DFT results

| Compound | Space group | Functional | Result |
|---|---|---|---|
| ordered MgSn0.5Ge0.5O3 | R3 | r2SCAN meta-GGA | volume of the conventional unit cell (hexagonal axes) 308.5 Å³; number of atoms in the cell 30 |
| wurtzite CdS | P63mc | DFT (PBEsol) | unit cell volume (Z = 2) 99.30 Å³ |